At the derived from perturbation theory for the dielectric response (r²SCAN) level, HgVO3 [P-1] shows a birefringence within the layers of 0.282. At the derived from perturbation theory for the dielectric response (r²SCAN) level, HgIF [Pmmn] shows a birefringence within the layers of 0.712.